DFT results

cubic BaSe(100)/tetragonal Sr4P2O(001); r2SCAN+rVV10; interfacial work of separation: 1.09 J m-2; shortest distance across the interface: 3.00 Å; interfacial dipole: 0.331 eV
V0.125Ge0.875O2 (P42/mnm), random alloy; r2SCAN+U; site-averaged size of the atomic-sphere spin moment on vanadium: 0.82 Bohr magnetons
Sr3NI3 (C2/m); r2SCAN+rVV10; formation enthalpy: -1.60 eV per atom
ScU3O10 (P-1); r2SCAN+U; net magnetic moment μ: 0.00 μB per atom
Cr4Al2SiC (P-6m2), at 6 GPa; MACE-MPA-0 (machine-learned potential); volume: 11.5 Å^3/atom
Ti3Ru (Immm), (001) biaxial strain, ε = +2%; r2SCAN+SOC; density of states within about 0.2 eV of the Fermi energy: 1.016 states/eV per atom; avg. Fermi velocity v_F: 2.656 10⁵ m/s
ReO3-type UO3; r2SCAN meta-GGA; bulk modulus B_0: 162 GPa
PtGe3O8(100) (P-421m); GGA-PBEsol; specific surface energy: 1.32 J m-2
NaAu(SO4)2 (P21/c); r2SCAN meta-GGA; electron effective mass m*: 21.00 m₀
Ru2RhGa3 (P4/mmm); r2SCAN meta-GGA; unscreened Drude plasma energy: 6.00 eV; minimum unscreened ħω_p over polarizations: 5.23 eV; first (lowest) plasmon energy: 19.70 eV; fraction of incident sunlight absorbed by an opaque specimen: 42 %; T_vis of a 10 nm film: 37 %; hyperbolic spectral bandwidth Δ(ħω): 0.00 eV
SrEu2Zn (P4/mmm); r2SCAN+rVV10; largest atomic magnetic moment: 6.95 Bohr magnetons; magnetisation μ_0M: 0.00 T; modulus of the electron spin polarization P(E_F): 0.00 %; energy by which FM order is favored over the best competing order: -45 meV per magnetic atom
Sr2YMnS5 (Cmc21); r2SCAN meta-GGA; Pugh ratio (K/G): 2.11; P-wave velocity V_P: 4.61 km s⁻¹; shear-wave speed c_s: 2.49 km s⁻¹; mean sound velocity v_m: 2.78 km s⁻¹; Debye temperature θ_D: 287 K; minimum lattice thermal conductivity: 0.64 W/mK
Ba3SiI2 (Fddd), (010) surface, 10.4 Å film; GGA-PBEsol; specific surface energy: 0.29 J m-2
K2NaInI4 (P2/m), -0.75% uniaxial strain along [010]; r2SCAN meta-GGA (remark: without LO-TO splitting); ω_max(Γ): 131 1/cm
La4PtAu3 (Pmm2); r2SCAN meta-GGA; imaginary dielectric function ε_2 (interband only) at 0.5 eV: 60; imaginary dielectric function ε_2 (interband only) at 0.75 eV: 37; imaginary dielectric function ε_2 (interband only) at 1 eV: 28; imaginary dielectric function ε_2 (interband only) at 1.25 eV: 22; imaginary dielectric function ε_2 (interband only) at 1.5 eV: 19; imaginary dielectric function ε_2 (interband only) at 2 eV: 11
Rb4ZnH6 (Cm); r2SCAN meta-GGA; average Bader volume per Rb atom: 31.1 Å3; average Bader volume per Zn atom: 16.9 Å3; average Bader volume per H atom: 17.5 Å3